First-principles data

monoclinic La₈Co₂Rh₃ (C2/m) / r2SCAN meta-GGA / volume: 29.2 Å³ per atom
orthorhombic Al₃Se₂S (Immm) / GGA-PBEsol / volume: 18.8 Å³ per atom
cubic TiIn₆ (Fm3̄m) / rMS-RPBEl / volume: 24.5 Å³ per atom
triclinic C₁₀H₁₀O₅Pb (P1̄) / r²SCAN+rVV10 / volume: 9.6 Å³ per atom
monoclinic Mg₂CdAuZn₄ (Pm) / GGA-PBEsol (remark: doubtful: it relaxed to a cell whose proportions differ from the given one's by over 8%) / volume: 17.7 Å³ per atom
monoclinic NaCa₂PbCl₈ (P2/m) / r²SCAN+rVV10 / volume: 27.4 Å³ per atom
trigonal SrRuTeO₆ (P312) / r2SCAN meta-GGA / volume: 14.2 Å³ per atom
tetragonal K₂TiBr₆ (I4/m) / DFT-LDA / volume: 27.5 Å³ per atom
monoclinic FrRbAg₂TeSe (C2/m) / SG4 / volume: 32.8 Å³ per atom
tetragonal CuHg₂AlSe₄ (I4̄) / r²SCAN+rVV10 / volume: 24.8 Å³ per atom
orthorhombic Pd₃Te₂ (Cmcm) / r²SCAN+rVV10 / volume: 19.5 Å³ per atom
monoclinic BiS₂ (C2/m), at 4 GPa / HSE06 hybrid DFT / volume: 22.2 Å³ per atom
triclinic Ta₄Hf₃NbC₄ (P1) / HSE06 hybrid DFT / volume: 14.6 Å³ per atom
tetragonal C₆H₈FNTe₂ (P4₁) / rVV10 / volume: 11.5 Å³ per atom
monoclinic Ca₂HfZrSbP₃ (Pm), -0.5% biaxial strain in the (001) plane / HSE06 hybrid DFT / volume: 22.6 Å³ per atom
tetragonal Hg₂ZnSeTe₂ (I4̄m2) / GGA-PBEsol / volume: 30.4 Å³ per atom